Simulation summary

Task: estimate the DFT-r2SCAN result for Ba₃Gd₄O₉ (R3).
Answer: net magnetization 0.00 μ_B/atom

Task: estimate the DFT-r2SCAN result for Y₂MnIr₃ (P6₃/mmc).
Answer: net magnetization 0.00 μ_B/atom

Task: estimate the DFT-r2SCAN result for TaRe₂Rh₃ (P2/c).
Answer: net magnetization 0.00 μ_B/atom

Q: What does DFT-r2SCAN give for MgZn2-type ScRe₂?
A: The net magnetization is 0.00 μ_B/atom.

Q: What does DFT-PBEsol give for Ru₂TaSb (I4/mmm)?
A: The net magnetization is 0.00 μ_B/atom.

Task: estimate the DFT-HSE06 result for GdPd (Cmcm).
Answer: net magnetization 3.68 μ_B/atom

Task: estimate the r2SCAN+rVV10 result for CaCoP (P4/nmm).
Answer: net magnetization 0.17 μ_B/atom

Q: What does vdW-DF-cx give for galaxite (manganese aluminate) (remark: in its own antiferromagnetic order)?
A: The net magnetization is 0.00 μ_B/atom.

Q: What does B3LYP give for EuCdGeSe₄ (Ama2) (remark: in its own antiferromagnetic order)?
A: The net magnetization is 0.00 μ_B/atom.

Q: What does DFT-r2SCAN give for neodymium zirconate (Fd-3m) (remark: 4f moments left out)?
A: The net magnetization is 0.00 μ_B/atom.

Q: What does BEEF-vdW give for Fe₂Pt₂Ni₃ (Cmmm) (uniaxial ε_[100] = +1%, ε⊥ = 0)?
A: The net magnetization is 1.14 μ_B/atom.

Task: estimate the r2SCAN+rVV10 result for MnSe₅ (P2/m).
Answer: net magnetization 0.00 μ_B/atom

Task: estimate the DFT-HSE06 result for TmAuGe (P6₃mc).
Answer: net magnetization 0.66 μ_B/atom

Q: What does DFT-PBEsol give for RaCr₂Bi₂ (I4/mmm) (remark: not the ground state)?
A: The net magnetization is 1.59 μ_B/atom.

Q: What does r2SCAN+rVV10 give for NiSc₂Se₅ (P-3)?
A: The net magnetization is 0.00 μ_B/atom.

Task: estimate the DFT-r2SCAN result for CoRhSn4 (I4/mcm).
Answer: net magnetization 0.00 μ_B/atom